{"compound": "Ni5Ru3Si12", "space_group": "C222", "method": "MACE-MPA-0 (machine-learned potential)", "remark": "doubtful: the cell and its end members may not have kept one structure", "ΔH_mix relative to Ru₂Si₃ (P-4c2) and Ni₂Si₃ (P-4c2) [meV/atom]": 12.12}